{"compound": "LuBiCl6", "space_group": "Pmn21", "method": "r2SCAN+rVV10", "ΔE_f [eV atom⁻¹]": -1.88}
{"compound": "NaAcO2", "space_group": "R-3m", "method": "DFT (r2SCAN)", "volumetric mass density [g/cm3]": 6.67, "energy relative to competing phases [meV per atom]": 73, "crystal binding energy relative to isolated atoms [eV atom⁻¹]": 5.30}
{"compound": "TiMoN2", "space_group": "P63/mmc", "method": "RPBE", "ΔE_f [eV atom⁻¹]": -0.97}
{"compound": "LuPtP", "space_group": "P-62m", "method": "DFT (r2SCAN)", "magnetic moment [μB per atom]": 0.00}